Computed values

Task: estimate the r²SCAN result for monoclinic Co8Ni3 [C2/m, no. 12].
Answer: resistivity times mean free path along worst axis 8.62 ×10⁻¹⁶ Ω m² and spin polarisation of current 65 %

Task: estimate the r²SCAN result for monoclinic NiPdSi2 [P2_1/m, no. 11].
Answer: resistivity times mean free path along worst axis 15.2 ×10⁻¹⁶ Ω m²

Task: estimate the r²SCAN result for orthorhombic BaLaCuSi3 [Fmmm, no. 69].
Answer: resistivity times mean free path along worst axis 43.8 ×10⁻¹⁶ Ω m²

Task: estimate the r²SCAN result for orthorhombic Sr3Pd2Ag9 [Immm, no. 71].
Answer: resistivity times mean free path along worst axis 20.2 ×10⁻¹⁶ Ω m²

Task: estimate the r²SCAN result for rhombohedral Cs2Na(CO3)2 [R-3m, no. 166].
Answer: resistivity times mean free path along worst axis 432 ×10⁻¹⁶ Ω m² and spin polarisation of current -100 %

Q: What does r²SCAN give for tetragonal Y2MnAgC [P4/mmm, no. 123]?
A: The resistivity times mean free path along worst axis is 26.4 ×10⁻¹⁶ Ω m².

Q: What does r²SCAN give for tetragonal SrZrRh [P4/nmm, no. 129]?
A: The resistivity times mean free path along worst axis is 107 ×10⁻¹⁶ Ω m².

Q: What does r²SCAN give for orthorhombic Ti5Co6Ni [Immm, no. 71]?
A: The resistivity times mean free path along worst axis is 26.1 ×10⁻¹⁶ Ω m² and the spin polarisation of current is 73 %.

Task: estimate the r²SCAN result for MgRhSn [P-62m].
Answer: resistivity times mean free path along worst axis 16.0 ×10⁻¹⁶ Ω m²

Q: What does r²SCAN give for SrCuSn [Imm2]?
A: The resistivity times mean free path along worst axis is 74.7 ×10⁻¹⁶ Ω m².

Q: What does r²SCAN give for rhombohedral Ti3PtN [R-3c, no. 167]?
A: The resistivity times mean free path along worst axis is 28.3 ×10⁻¹⁶ Ω m².

Task: estimate the r²SCAN result for tetragonal ZrTi2Au [P4_2/mmc, no. 131].
Answer: resistivity times mean free path along worst axis 23.7 ×10⁻¹⁶ Ω m²